{"compound": "Pd2AgZn3", "space_group": "P4/mmm", "method": "r²SCAN", "ΔE_f [eV/atom]": -0.40}
{"compound": "Hf3VP4", "space_group": "No. 156", "method": "HSE", "ΔE_f [eV/atom]": -1.31}
{"compound": "InAlB2N4", "space_group": "No. 121", "method": "RPA@r²SCAN", "ΔE_f [eV/atom]": -0.50}
{"compound": "MgScIrPb", "space_group": "No. 216", "method": "r²SCAN", "ΔE_f [eV/atom]": -0.37}
{"compound": "CaHgCd2", "space_group": "Cmcm", "method": "r²SCAN", "ΔE_f [eV/atom]": -0.36}
{"compound": "Ag8Ga7TiO16", "space_group": "No. 166", "method": "HSE", "ΔE_f [eV/atom]": -1.36}
{"compound": "La3B2N4", "space_group": "No. 71", "method": "N12", "remark": "doubtful: it includes the strain energy of another functional's geometry", "ΔE_f [eV/atom]": -1.28}
{"compound": "ScPdAg", "space_group": "No. 63", "method": "r²SCAN", "ΔE_f [eV/atom]": -0.55}
{"compound": "Ta5Nb3Pt4", "space_group": "I4mm", "method": "RPA@r²SCAN", "ΔE_f [eV/atom]": -0.44}
{"compound": "TeSePtS6", "space_group": "No. 8", "method": "r²SCAN", "remark": "doubtful: it includes the strain energy of another functional's geometry", "ΔE_f [eV/atom]": -0.01}
{"compound": "MgBeO2", "space_group": "No. 122", "method": "r²SCAN+rVV10", "ΔE_f [eV/atom]": -2.87}
{"compound": "SrO2", "space_group": "C2/c", "method": "GGA-PBEsol", "ΔE_f [eV/atom]": -2.00, "lab value": "SrO2 (I4/mmm): formation enthalpy -153.6 kcal/mol (298 K)"}
{"compound": "Tc2O3F2", "space_group": "P-1", "method": "r²SCAN", "ΔE_f [eV/atom]": -1.91}
{"compound": "Nb4Ni5Sn5", "space_group": "No. 82", "method": "r²SCAN", "ΔE_f [eV/atom]": -0.29}
{"compound": "SrY3Si4", "space_group": "Pmmn", "method": "r²SCAN+rVV10", "ΔE_f [eV/atom]": -0.81}
{"compound": "C10H6N6O3", "space_group": "No. 2", "method": "r²SCAN+rVV10", "ΔE_f [eV/atom]": 0.06}
{"compound": "Sc2MnAlBi", "space_group": "No. 1", "method": "r²SCAN+rVV10", "ΔE_f [eV/atom]": -0.44}
{"compound": "InZrS2", "space_group": "No. 156", "method": "r²SCAN+rVV10", "ΔE_f [eV/atom]": -1.31}
{"compound": "Ca3Ag2Sn", "space_group": "No. 123", "method": "r²SCAN", "ΔE_f [eV/atom]": -0.43}
{"compound": "CeIn3Br6", "space_group": "P21/c", "method": "r²SCAN+U", "ΔE_f [eV/atom]": -1.33}
{"compound": "K5PtAuO2", "space_group": "P4/mmm", "method": "r²SCAN+rVV10", "ΔE_f [eV/atom]": -0.82}
{"compound": "Co5Al4Si", "space_group": "No. 123", "method": "r²SCAN", "ΔE_f [eV/atom]": -0.52}
{"compound": "Sc2Ag2Ti2Se5S3", "space_group": "No. 8", "method": "HSE", "remark": "doubtful: it includes the strain energy of another functional's geometry", "ΔE_f [eV/atom]": -1.32}
{"compound": "RhIrZnAl", "space_group": "No. 216", "method": "r²SCAN", "ΔE_f [eV/atom]": -0.77}
{"compound": "Tm5Si2Sb2", "space_group": "No. 64", "method": "r²SCAN", "ΔE_f [eV/atom]": -1.05}
{"compound": "Zr3Ni2RhGa3", "space_group": "No. 189", "method": "r²SCAN", "ΔE_f [eV/atom]": -0.74}
{"compound": "RuSnSb6", "space_group": "No. 12", "method": "r²SCAN+rVV10", "ΔE_f [eV/atom]": -0.02}
{"compound": "Y2PdGe2", "space_group": "P4/mbm", "method": "GGA-PBEsol", "ΔE_f [eV/atom]": -0.96}
{"compound": "magnesium silicon nitride", "space_group": "No. 8", "method": "RPA@r²SCAN", "ΔE_f [eV/atom]": -1.17}
{"compound": "In5Al2Sb7", "space_group": "No. 119", "method": "GGA-PBEsol", "ΔE_f [eV/atom]": -0.08}
{"compound": "Rb2Li2P2S6", "space_group": "No. 12", "method": "r²SCAN+rVV10", "ΔE_f [eV/atom]": -1.03}
{"compound": "Ni6Nb2Mo2O17", "space_group": "No. 155", "method": "r²SCAN+U+rVV10", "ΔE_f [eV/atom]": -1.83}